Computed values

[r²SCANh] ordered SnZnSe₀.₅Te₁.₅ (space group P3m1, no. 156): computed bandgap energy = 1.17 eV
[hybrid DFT (HSE06)] AlTiCeLaO₆ (space group R3, no. 146) (remark: doubtful): computed bandgap energy = 2.10 eV
[hybrid DFT (HSE06)] ordered Mg₀.₈Zn₀.₂O (space group R-3m, no. 166), under biaxial strain of -1.6% in the (0001) plane: computed bandgap energy = 5.44 eV
[hybrid DFT (HSE06)] Ba3Sr3Mg3Zn2HgN3 (space group Pmmm): computed bandgap energy = 0.00 eV
[DFT (PBEsol)] HfO2 (space group P42/nmc), +2.4% biaxial strain in the (100) plane, other dimensions held: computed bandgap energy = 4.54 eV; vs experimental value: HfO2 (phase not stated): band gap 6.0 eV (gate dielectric)
[DFT (r2SCAN)] VLa₃CaO₈ (space group Cmcm, no. 63): computed bandgap energy = 2.83 eV
[hybrid DFT (HSE06)] TcLa₂O₆ (space group P2₁/c, no. 14): computed bandgap energy = 1.36 eV
[hybrid DFT (HSE06)] C₃₀H₂₂N₈O₂ (space group P-1, no. 2): computed bandgap energy = 2.52 eV
[hybrid DFT (HSE06)] NH₄HF₂ (space group Pmna, no. 53): computed bandgap energy = 9.29 eV
[PBEsol+DMFT] Fe₂AgSbTe₄ (space group Aem2, no. 39), under biaxial strain of -1.2% in the (001) plane: computed bandgap energy = 0.00 eV
[hybrid DFT (HSE06)] HgCd₂SeTe₂ (space group Cm, no. 8): computed bandgap energy = 0.87 eV
[hybrid DFT (HSE06)] CaHOF(100) slab (space group Pmn2₁, no. 31), 7.0 Å thin film: computed bandgap energy = 5.90 eV